First-principles data

Formula & Space group & Method & Remark & Result \\
\hline
Ir2 La3 Zn1 & Pnma & DFT-r2SCAN & - & cell volume V (24 atoms) 610.1 Å³; volume per atom 25.42 Å³ \\
Al2 Ir2 La1 Os1 & Cmmm & DFT-r2SCAN & - & unit cell volume 211.2 Å³; number of formula units Z 2; volume per atom 17.60 Å³ \\
As2 Na2 S6 Sn1 & P-3 & r2SCAN+rVV10 & - & cell volume V (Z = 1) 244.8 Å³ \\
Cs1 O4 P1 Rb2 & I-42m & DFT-HSE06 & - & unit cell volume 334.0 Å³; number of atoms in the cell 16 \\
Co1 Cr1 Fe1 Si1 & F-43m & MACE-MPA-0 (machine-learned potential) & - & unit cell volume (16 atoms) 174.4 Å³; volume per atom 10.90 Å³ \\
Cr2 Ga1 V4 & R-3m & DFT-r2SCAN & - & unit cell volume (hexagonal axes) 284.1 Å³; number of formula units Z 3 \\
Mn$_{3}$Si (trimanganese silicide) & Fm-3m & DFT-PBEsol & doubtful & unit-cell volume 172.4 Å³; number of atoms in the cell 16 \\
Cl1 F3 Pt2 S2 & P1 & vdW-DF3-opt1 & - & unit cell volume (Z = 1) 141.8 Å³; volume per atom 17.72 Å³ \\
Cr1 O4 W1 & Cmmm & DFT-r2SCAN & not the ground state & conventional cell volume (12 atoms) 126.1 Å³; volume per atom 10.51 Å³ \\
I7 Mo1 Zr1 & C2/m & r2SCAN+rVV10 & - & volume of the conventional unit cell (Z = 4) 1437 Å³; volume per atom 39.93 Å³ \\
In2AlPSb2 & I-4m2 & optB88-vdW & - & volume of the unit cell 373.2 Å³; number of formula units Z 2 \\
Lu2MnAlO6 & P4/mmm & PET-OMat-S (machine-learned potential) & - & volume of the unit cell (Z = 1) 105.5 Å³ \\
Ga1 Nb1 O6 Sr2 & I4/mmm & r2SCAN+rVV10 & - & volume of the unit cell 488.8 Å³; number of atoms in the cell 40 \\
In1 Pt1 Ti1 & F-43m & r2SCAN+rVV10 & - & unit cell volume (Z = 4) 238.8 Å³ \\
LaB$_{6}$ (lanthanum hexaboride) & Pm-3m & DFT-r2SCAN & - & unit cell volume (7 atoms) 71.61 Å³ \\
Bi$_{2}$MnTe$_{4}$ (manganese bismuth telluride) & R-3m & rev-vdW-DF2 & - & cell volume V (hexagonal axes, Z = 3) 663.6 Å³; volume per atom 31.60 Å³ \\
LaGaWO6 & P21/c & DFT-r2SCAN & - & unit cell volume (Z = 4) 444.2 Å³ \\
ordered Na$_{0.5}$Li$_{0.5}$TaTe$_{2}$ & C2/m & DFT-PBEsol & - & cell volume (16 atoms) 372.4 Å³ \\
β-gallium monosulfide & P6$_{3}$/mmc & PET-OMat-S+D3(BJ) (machine-learned potential) & - & volume of the unit cell (Z = 4) 170.6 Å³ \\
La10 Sb3 Se7 & C2/m & r2SCAN+rVV10 & - & unit cell volume 1206 Å³; number of formula units Z 2; volume per atom 30.14 Å³ \\
Gd$_{2}$O$_{3}$ (gadolinium(III) oxide) & Pnma & DFT-PBE & - & unit cell volume (Z = 4) 275.4 Å³; volume per atom 13.77 Å³ \\
ordered Ga$_{0.75}$Al$_{0.25}$P$_{0.75}$Sb$_{0.25}$ & P3m1 & DFT-PBEsol & - & conventional cell volume 177.5 Å³; number of atoms in the cell 8; volume per atom 22.19 Å³ \\
VI2Br & C2/m & r2SCAN+rVV10 & - & unit cell volume 528.0 Å³; number of formula units Z 4 \\
B5 In1 Mo5 & Cmcm & DFT-r2SCAN & - & unit-cell volume (Z = 4) 511.7 Å³ \\
Cs3 Rb1 Te4 & Pm & DFT-PBEsol & - & unit cell volume 332.2 Å³; number of formula units Z 1 \\
Al12 As3 Bi1 P6 Sb2 & P1 & PET-OMat-S+D3(BJ) (machine-learned potential) & - & unit-cell volume (Z = 1) 552.9 Å³; volume per atom 23.04 Å³ \\
Cr1 Hf4 N4 V1 & Cm & MACE-MPA-0 (machine-learned potential) & - & unit-cell volume (Z = 2) 251.3 Å³; volume per atom 12.57 Å³ \\
Pd1 Rh1 & P4/mmm & SevenNet-0 (machine-learned potential) & - & cell volume (2 atoms) 29.68 Å³ \\
Ag1 Cu3 Ti4 Zr4 & Cm & DFT-PBEsol & - & cell volume (24 atoms) 413.0 Å³ \\
Au1 Pd6 Pt1 & P4/mmm & PET-OMat-S (machine-learned potential) & - & volume of the conventional unit cell 125.0 Å³; number of formula units Z 1 \\
Bi1 C1 Y2 & P6$_{3}$/mmc & DFT-r2SCAN & - & cell volume 182.3 Å³; number of atoms in the cell 8; volume per atom 22.79 Å³ \\
Ge1 Rb1 S3 Tl1 & C2/m & r2SCAN+rVV10 & - & unit-cell volume (Z = 4) 678.5 Å³; volume per atom 28.27 Å³ \\